DFT results

[DFT (r2SCAN)] ClFOSn2 [Cmme]: chlorine electric field gradient (Vzz) = 1.81 ×10²¹ V/m², EFG asymmetry parameter η at the Cl site = 0.94, Cl quadrupolar coupling magnitude = 3.58 MHz, highest zero-field quadrupole resonance frequency of the Cl nuclei = 2.03 MHz, fluorine electric field gradient (Vzz) = -1.81 ×10²¹ V/m², EFG asymmetry parameter η at the F site = 0.77